Task: estimate the SG4 result for NbIrLi [#189].
Answer: volume of the conventional unit cell (9 atoms) 130.1 Å³

Task: estimate the r²SCAN result for Sc2S3 [Fddd].
Answer: volume of the conventional unit cell (80 atoms) 1708 Å³ and volume per atom 21.35 Å³

Q: What does PBEsol give for BeCuP [#216]?
A: The volume of the conventional unit cell is 148.7 Å³ and the number of atoms in the cell is 12.

Task: estimate the r²SCAN result for Hg3Mg4Se7 [R3].
Answer: volume of the conventional unit cell (hexagonal axes, Z = 3) 1159 Å³